Calculated properties

Q: What does r²SCAN give for Ta2VRh9 in P4/mmm?
A: The electrons per atom (filled shells, Ta 5d) is 3.7, the band centre from the Fermi level (filled shells, Ta 5d) is -3.41 eV, the electrons per atom (filled shells, V 3d) is 3.7, the band centre from the Fermi level (filled shells, V 3d) is -2.38 eV, the electrons per atom (filled shells, Rh 4d) is 8.2 and the band centre from the Fermi level (filled shells, Rh 4d) is -3.12 eV.

Q: What does r2SCAN+rVV10 give for Ge3SeS2 (10-2) in P2_1/m (Ge-terminated, with GeS beneath)?
A: The outer atoms move out from slab middle (Ge) is -0.04 Å.

Task: estimate the r²SCAN result for LaPd2Bi in P63/mmc.
Answer: resistivity times mean free path along worst axis 25.4 ×10⁻¹⁶ Ω m²

Q: What does r2SCAN+rVV10 shifted to the HSE06 gap give for Ba2Mg2Sb2O in P63/mmc?
A: The refractive index at 589 nm (across c) is 3.63 and the refractive index at 589 nm (along c) is 2.96.